Calculated properties

Within v2-sregTM, Sc2NiInO6 (No. 146) (remark: another spin order may be lower) is found to have a net magnetic moment of 1.00 μB/formula unit.
MoOsB2 (No. 44) was studied in DFT-PBEsol, where its net magnetic moment equals 0.00 μB/formula unit.